BaPtZn (space group P63/mmc); hybrid DFT (HSE06); formation energy -0.7 eV per atom
YTeF (space group P4/nmm); r²SCAN with spin–orbit coupling; valence spin splitting 0.00 meV; valence spin splitting coefficient α 0.00 eV Å; conduction spin splitting 0.00 meV; conduction spin splitting coefficient α 0.00 eV Å
SrCaMgSbAs (space group Cmc2<sub>1</sub>); r²SCAN+rVV10 shifted to the HSE06 gap; refractive index at long wavelengths 2.89; electronic permittivity 8.35; refractive index at 589 nm 3.43; birefringence at long wavelengths 0.084; birefringence at 589 nm 0.173; onset of direct absorption at 1 per μm 1.98 eV
CdInSbTe (space group R3m); r²SCAN with spin–orbit coupling (remark: The undoped crystal's own electrons and holes change the coefficient by 10 μV/K or more up to 10¹⁸ per cm³ at 600 K and up to 10¹⁹ at 900 K, and the second set's often at heavier doping and lower temperature too. Those values, of which some even have their sign reversed, hang on the gap, and on giving electrons and holes the same relaxation time. r2SCAN usually makes a gap too narrow. HSE06 gives these bands a gap of 0.55 eV); undoped Seebeck coefficient with scattering by density of states (300 K) -536 μV/K; undoped Seebeck coefficient with scattering by density of states (600 K) -262 μV/K; undoped Seebeck coefficient with scattering by density of states (900 K) -172 μV/K